First-principles data

Formula; Space group; System; Theory; Holes' conductivity mass on HSE06's bands [mₑ]
InAlAs2; R3m, rhombohedral; carriers: holes; a thermal average over PBEsol's bands (fitted to HSE06's, with spin-orbit coupling); 0.358
defect chalcopyrite ZnGa2Te4; I-4, tetragonal; -; a thermal average over PBEsol's bands (fitted to HSE06's, with spin-orbit coupling); 0.549